Computed values

[r²SCAN] copper zinc oxide Cu3Zn2O5 (space group #139): calculated Eg = 0.00 eV
[HSE06] CrNpO4(OH)2 (space group P-1): calculated Eg = 1.92 eV
[HSE06] cesium indium chloride Cs3In2Cl9 (space group #167): calculated Eg = 4.94 eV
[HSE06] PtSnSe4 (space group C2/m): calculated Eg = 1.04 eV
[HSE06] Sr2RhAgC (space group P4/mmm): calculated Eg = 0.00 eV
[HSE06] MnTeS (space group R-3m): calculated Eg = 0.00 eV
[r2SCAN+U] Sr2La2CuMnO8 (space group P4/mmm): calculated Eg = 0.00 eV
[HSE06] CaGa2VO6 (space group C2/c): calculated Eg = 3.29 eV
[evGW0] yttrium aluminum telluride YAlTe3 (space group #40): calculated Eg = 2.41 eV
[r²SCAN] intermetallic Ti3TaNb (space group #12): calculated Eg = 0.00 eV
[r2SCAN+rVV10] tantalum niobium vanadium nitride TaNb2VN4 (space group #25): calculated Eg = 0.00 eV
[r2SCAN+rVV10] Ra2AsBr (space group #166): calculated Eg = 1.40 eV